First-principles data

Cd₆HfO₈ in Fm3̄m, #225, on the lattice of Ca6HfO8 by r2SCAN+D3(BJ) => softest optical mode frequency at q = 0 (negative if unstable) 51.84 1/cm, birefringence Δn (ne − no) 0.000
Ta₂NbSi₃C₆ in P3m1, #156 by MACE-MPA-0 (machine-learned potential) => softest optical mode frequency at q = 0 (negative if unstable) 25.03 1/cm
Hf₂PtS₅Se in P3m1, #156, +2% uniaxial strain along [1-100] by rVV10 => softest optical mode frequency at q = 0 (negative if unstable) 21.12 1/cm
Tl₃ClBr₂ in P3̄m1, #164 by PBEsol+SOC => softest optical mode frequency at q = 0 (negative if unstable) 29.16 1/cm
Mg2ZnCdTe4 in Pm, +2.4% biaxial strain in the (001) plane, other dimensions held by DFT-PBEsol => softest optical mode frequency at q = 0 (negative if unstable) 35.45 1/cm
TlCu3O2 in P2 by MACE-MPA-0 (machine-learned potential) => softest optical mode frequency at q = 0 (negative if unstable) 21.38 1/cm
WRu₂Ir in Ama2, #40 by DFT-PBEsol => softest optical mode frequency at q = 0 (negative if unstable) 106.8 1/cm, electron-phonon mass enhancement parameter λ 0.388, electronic mean free path at T = 300 K 7.748 nm
Ti₂Pt₂GePb in R3m, #160 by DFT-PBEsol => softest optical mode frequency at q = 0 (negative if unstable) 72.40 1/cm
TiSi₅C₆ in P3m1, #156 by PET-OMat-S (machine-learned potential) => softest optical mode frequency at q = 0 (negative if unstable) 89.87 1/cm
MoCoNi2 in I4/mmm by DFT-PBEsol => softest optical mode frequency at q = 0 (negative if unstable) 177.1 1/cm
Ga₂TeSe in P6̄m2, #187, -2.4% uniaxial strain along [11-20] by PET-OMAD-S+D3(BJ) (machine-learned potential) => softest optical mode frequency at q = 0 (negative if unstable) 25.26 1/cm
Mg2YIr2 in I4/mmm, on the lattice of Mg2YFe2 by DFT-r2SCAN => softest optical mode frequency at q = 0 (negative if unstable) 57.78 1/cm
V₄Rh₄Ga₂BiSb in I4̄, #82 by DFT-HSE06 => softest optical mode frequency at q = 0 (negative if unstable) 83.12 1/cm
W₄Ni₃ in P6/mmm, #191 by DFT-PBEsol => softest optical mode frequency at q = 0 (negative if unstable) 49.08 1/cm
Ag₂HgSiSe₃Te in Cm, #8 by PET-OMAD-S (machine-learned potential) => softest optical mode frequency at q = 0 (negative if unstable) 21.21 1/cm
Pd₂Cl₅F₃ in Cm, #8, -3.6% biaxial strain in the (001) plane by DFT-r2SCAN => softest optical mode frequency at q = 0 (negative if unstable) 49.84 1/cm
Sn₃Ge₈Pb in P3m1, #156 by GFN1-xTB (tight binding) => softest optical mode frequency at q = 0 (negative if unstable) 22.71 1/cm
MgPb₃SeTe₃ in R3m, #160 by PET-MAD-S 1.6 (machine-learned potential) => softest optical mode frequency at q = 0 (negative if unstable) -34.78 1/cm
Ca₂GaAl in R3m, #160 by HSE06+D3(BJ) (remark: doubtful: differences from other cells or methods may come from unequal k-meshes, smearings or other settings) => softest optical mode frequency at q = 0 (negative if unstable) 74.94 1/cm
Zn₂HgSe₂Te in Cm, #8, +1.5% shear strain between [100] and [010] by DFT-PBEsol => softest optical mode frequency at q = 0 (negative if unstable) 21.23 1/cm
CaCl2-type GeO2 in Pnnm, at 4.5 GPa by DFT (LDA) => softest optical mode frequency at q = 0 (negative if unstable) 134.7 1/cm
K₃TeO₄Cl in P4̄3m, #215 by MACE-MPA-0 (machine-learned potential) => softest optical mode frequency at q = 0 (negative if unstable) 75.10 1/cm
Ruddlesden-Popper Ba2SnO4 in I4/mmm by DFT-HSE06 => softest optical mode frequency at q = 0 (negative if unstable) 87.35 1/cm
EuAl₂GaSi in I4mm, #107 by DFT-r2SCAN => softest optical mode frequency at q = 0 (negative if unstable) 106.6 1/cm